First-principles data

A (001)-oriented surface of Ni2Sn (I4/mmm) was studied in the study of adsorption in HSE06+D4 (starting from r²SCAN's structures), where its H adsorption energy (HSE06+D4) equals -0.04 eV, its CO adsorption energy (HSE06+D4) equals -1.61 eV and its HSE06-D4 adsorption energy of H relative to that of CO equals 1.57 eV.